At the r²SCAN level, YS₂ (yttrium sulfide) [P2₁/c, #14] shows an entropy of lattice vibrations at 50 K of 6.0 J/(mol K), an entropy of lattice vibrations at 100 K of 24.3 J/(mol K), an entropy of lattice vibrations at 200 K of 60.0 J/(mol K), an entropy of lattice vibrations at 298 K of 86.1 J/(mol K), an entropy of lattice vibrations at 600 K of 135.9 J/(mol K) and an entropy of lattice vibrations at 1000 K of 173.4 J/(mol K). At the r²SCAN level, intermetallic PtAlSn [F-43m, #216] shows a convex hull distance ΔE_hull of 45 meV/atom, a crystal binding energy relative to isolated atoms of 4.88 eV/atom, a N(EF) of 0.33 per eV per atom, an unrenormalised electronic heat capacity coefficient of 2.34 mJ/(mol K²), a calculated density of 9.65 g cm⁻³ and a formation energy with SOC of -0.695 eV/atom. According to r2SCAN+rVV10, HfZrSeS₅ [Pm, #6] has an entropy of lattice vibrations at 50 K of 20.0 J/(mol K), an entropy of lattice vibrations at 100 K of 68.0 J/(mol K), an entropy of lattice vibrations at 200 K of 159.2 J/(mol K), an entropy of lattice vibrations at 298 K of 227.2 J/(mol K), an entropy of lattice vibrations at 600 K of 358.4 J/(mol K) and an entropy of lattice vibrations at 1000 K of 458.4 J/(mol K). At the PBEsol+DMFT level, MoN [Pnma] shows a γ of 1.980 mJ/(mol K²). At the r²SCAN level, In2RhS4 [Imma] shows an entropy of lattice vibrations at 50 K of 25.2 J/(mol K), an entropy of lattice vibrations at 100 K of 70.7 J/(mol K), an entropy of lattice vibrations at 200 K of 154.7 J/(mol K), an entropy of lattice vibrations at 298 K of 215.6 J/(mol K), an entropy of lattice vibrations at 600 K of 331.8 J/(mol K) and an entropy of lattice vibrations at 1000 K of 420.0 J/(mol K). At the r²SCAN level, CaMg11Rh [C2/m] shows a convex hull distance ΔE_hull of 43 meV/atom, a crystal binding energy relative to isolated atoms of 2.14 eV/atom, a N(EF) of 0.49 per eV per atom, an unrenormalised electronic heat capacity coefficient of 15.1 mJ/(mol K²) and a calculated density of 2.33 g cm⁻³. According to PBEsol+DMFT, Sc2CoGa [P4/mmm] has a γ of 10.652 mJ/(mol K²). At the r²SCAN level, intermetallic Y₂IrPtIn₄ [Amm2, #38] shows a convex hull distance ΔE_hull of 7 meV/atom, a crystal binding energy relative to isolated atoms of 4.61 eV/atom, a N(EF) of 0.51 per eV per atom, an unrenormalised electronic heat capacity coefficient of 9.52 mJ/(mol K²), a calculated density of 9.69 g cm⁻³ and a formation energy with SOC of -0.777 eV/atom. According to r2SCAN+rVV10, Al2SnTe [I-42d] has a heat capacity Cv at 50 K of 33.6 J/(mol K), a heat capacity Cv at 100 K of 59.2 J/(mol K), a heat capacity Cv at 200 K of 84.0 J/(mol K), a heat capacity Cv at 298 K of 92.0 J/(mol K), a heat capacity Cv at 600 K of 97.6 J/(mol K) and a heat capacity Cv at 1000 K of 99.2 J/(mol K). According to PBEsol+DMFT, β-Nb₂C has a γ of 2.661 mJ/(mol K²). In the lab, NbC0.5 (alloy, orthorhombic) shows a Sommerfeld coefficient of 0.839 mJ/(mol K²). At the r2SCAN+rVV10 level, CaTeSe₂ [P4/mmm, #123] shows a convex hull distance ΔE_hull of 99 meV/atom, a crystal binding energy relative to isolated atoms of 3.61 eV/atom, a N(EF) of 0.27 per eV per atom, an unrenormalised electronic heat capacity coefficient of 2.56 mJ/(mol K²), a calculated density of 5.07 g cm⁻³ and a formation energy with SOC of -1.078 eV/atom. According to r²SCAN, V3Ge [P4/mmm] has a convex hull distance ΔE_hull of 80 meV/atom, a crystal binding energy relative to isolated atoms of 4.78 eV/atom, a N(EF) of 0.90 per eV per atom, an unrenormalised electronic heat capacity coefficient of 8.48 mJ/(mol K²) and a calculated density of 6.97 g cm⁻³. In the lab, V3Ge (Pm-3n) shows a Sommerfeld coefficient of 30 mJ/(mol K²). At the r²SCAN level, Tm₂Ni₃Si₅ (thulium nickel silicide) [Ibam, #72] shows a convex hull distance ΔE_hull of 0.0 meV/atom, a N(EF) of 0.25 per eV per atom, an unrenormalised electronic heat capacity coefficient of 5.8 mJ/(mol K²) and a calculated density of 7.49 g cm⁻³. At the r²SCAN level, HfTi₂Ni₃PdAs₄ [Pm, #6] shows a convex hull distance ΔE_hull of 31 meV/atom, a crystal binding energy relative to isolated atoms of 4.87 eV/atom, a N(EF) of 0.21 per eV per atom, an unrenormalised electronic heat capacity coefficient of 5.4 mJ/(mol K²), a calculated density of 8.35 g cm⁻³ and a formation energy with SOC of -0.753 eV/atom. According to r²SCAN, Pt₂InSb (platinum indium antimonide) [P-6m2, #187] has a convex hull distance ΔE_hull of 0.0 meV/atom, a crystal binding energy relative to isolated atoms of 4.65 eV/atom, a N(EF) of 0.36 per eV per atom, an unrenormalised electronic heat capacity coefficient of 3.44 mJ/(mol K²), a calculated density of 12.76 g cm⁻³ and a formation energy with SOC of -0.536 eV/atom. At the r2SCAN+rVV10 level, BaSr2As4 [Fdd2] shows a heat capacity Cv at 50 K of 78.4 J/(mol K), a heat capacity Cv at 100 K of 135.1 J/(mol K), a heat capacity Cv at 200 K of 162.4 J/(mol K), a heat capacity Cv at 298 K of 168.7 J/(mol K), a heat capacity Cv at 600 K of 172.9 J/(mol K) and a heat capacity Cv at 1000 K of 174.3 J/(mol K).